HfAuAg2 (space group I4/mmm) was studied in PET-OMat-S (machine-learned potential), where its cell volume V (Z = 2) equals 146.3 Å³.

intermetallic SrMgAu₂Ga₂ (space group No. 164) was studied in rev-vdW-DF2, where its cell volume V (6 atoms) equals 128.3 Å³.

Within r2SCAN+rVV10, orthorhombic palladium disulfide is found to have a unit cell volume (12 atoms) of 228.8 Å³.

tetragonal bismuth oxybromide (space group No. 129) was studied in GGA-PBEsol, where its unit cell volume equals 126.6 Å³, its number of formula units Z equals 2 and its volume per atom equals 21.11 Å³.

calcium orthogermanate (Ca₂GeO₄) (space group No. 55) was studied in SevenNet-0 (machine-learned potential), where its conventional cell volume (Z = 2) equals 171.7 Å³ and its volume per atom equals 12.27 Å³.

Within r2SCAN meta-GGA, Ga₂ZnP₂S (space group No. 36) is found to have a volume of the unit cell of 482.9 Å³ and a number of formula units Z of 4.

delafossite palladium cobaltate (space group No. 166) was studied in GGA-PBEsol, where its unit cell volume (hexagonal axes, Z = 3) equals 121.0 Å³.

Within r2SCAN meta-GGA, intermetallic TaNb₅Ru₂ (space group No. 139) is found to have a unit cell volume (16 atoms) of 269.8 Å³.

Within PET-OMat-S (machine-learned potential), the hafnium zirconium silicide HfZrSi₂ (space group No. 25) is found to have a unit-cell volume of 292.4 Å³ and a number of formula units Z of 4.

intermetallic UPtGa₅ (space group No. 123) was studied in DFT-LDA, where its cell volume (Z = 1) equals 120.7 Å³.

the zirconium titanium sulfide ZrTiS₄ (space group No. 59) was studied in SevenNet-0 (machine-learned potential) (remark: doubtful: it relaxed to a cell whose proportions differ from the given one's by over 8%), where its unit cell volume equals 305.8 Å³ and its number of formula units Z equals 2.

the strontium barium oxide SrBaO₂ (space group No. 141) was studied in GGA-PBEsol, where its volume of the unit cell equals 301.0 Å³ and its number of atoms in the cell equals 16.

Within r2SCAN meta-GGA, LiMg(CN2)(N3) (space group P21/m) is found to have a volume of the conventional unit cell (Z = 2) of 174.2 Å³.

Within r2SCAN meta-GGA, the thallium yttrium sulfide TlYS₂ (space group No. 166) is found to have a conventional cell volume (hexagonal axes, Z = 3) of 314.8 Å³.

Within PET-OMat-S+D3(BJ) (machine-learned potential), the magnesium bismuth telluride MgBi₂Te₄ (space group No. 166) is found to have a unit-cell volume (hexagonal axes, Z = 3) of 655.1 Å³.

intermetallic LaRh (space group No. 63) was studied in r2SCAN meta-GGA, where its cell volume (Z = 4) equals 188.8 Å³.